{"compound": "HgCuAgSiS4", "space_group": "I-4, No. 82", "system": "mercury monovacancy (V(Hg)), in the growth that favours it most", "method": "r2SCAN with HSE06 band edges", "remark": "further charges may be stable", "defect formation enthalpy with the Fermi energy at midgap [eV]": 1.21}